Calculated properties

crystal; space group; functional; result
RbPaBi2; R-3m; r2SCAN shifted to the HSE06 gap with spin–orbit coupling; "n(E ⊥ c) at 589 nm 3.62; real part of the refractive index for E ∥ c at 589 nm 3.19"
C₄H₆ClN₃O₅; Pca2₁, no. 29; r2SCAN+rVV10 shifted to the HSE06 gap; "refractive index for 589 nm light polarised parallel to the a-axis 1.85; refractive index nb at 589 nm 1.68; real part of the refractive index for E ∥ c at 589 nm 1.67"
CsPbAsBr₆; P312, no. 149; r2SCAN+rVV10 shifted to the HSE06 gap; "n(E ⊥ c) at 589 nm 2.18; real part of the refractive index for E ∥ c at 589 nm 2.13"
La₂O₂(SO₄); C2/c, no. 15; r2SCAN shifted to the HSE06 gap; "refractive index at 589 nm normal to the bc plane 1.84; real part of the refractive index for E ∥ c at 589 nm 1.87; refractive index nb at 589 nm 1.87"
NbS2I2; P-1; r2SCAN+rVV10 shifted to the HSE06 gap; "refractive index at 589 nm at 17° to the c axis 2.57; n (λ = 589 nm, E at 29° to a) 2.86; refractive index at 589 nm in a direction 58° from the b axis 2.90"
Bi4(P2S6)3; P21/c; r2SCAN+rVV10 shifted to the HSE06 gap; "refractive index n for 589 nm light polarised normal to (001) 2.85; refractive index nb at 589 nm 3.00; refractive index for 589 nm light polarised parallel to the a-axis 3.08"
Ac₂HgOsO₈; C2/m, no. 12; r2SCAN shifted to the HSE06 gap; "refractive index nb at 589 nm 2.83; refractive index at 589 nm at 32° to the c axis 2.94; n (λ = 589 nm, E at 37° to a) 3.26"
PtAu₂F₈; P2₁/c, no. 14; r2SCAN shifted to the HSE06 gap; "n (λ = 589 nm, E at 6° to a) 1.99; refractive index at 589 nm for light polarized nearly perpendicular to the ab plane 2.20; refractive index nb at 589 nm 2.22"
C₈H₆O₄S₂W; P-1, no. 2; r2SCAN+rVV10 shifted to the HSE06 gap; "index of refraction at 589 nm for light polarized almost perpendicular to the ac-plane 2.08; n (λ = 589 nm, E at 11° to a) 2.26; refractive index at 589 nm at 9° to the c axis 2.49"
C₄H₆DyFO₆; C2/m, no. 12; r2SCAN+rVV10 shifted to the HSE06 gap; "refractive index at 589 nm at 54° to the c axis 1.52; n (λ = 589 nm, E at 24° to a) 1.68; refractive index nb at 589 nm 1.68"
FrSbS2; C2/c; r2SCAN+rVV10 shifted to the HSE06 gap; "refractive index nb at 589 nm 2.08; n (λ = 589 nm, E at 10° to a) 2.30; refractive index at 589 nm at 18° to the c axis 2.76"
Na₂In₂S₃; C2/m, no. 12; r2SCAN shifted to the HSE06 gap; "refractive index nb at 589 nm 2.41; n (λ = 589 nm, E at 3° to a) 2.41; refractive index at 589 nm for light polarized nearly perpendicular to the ab plane 2.54"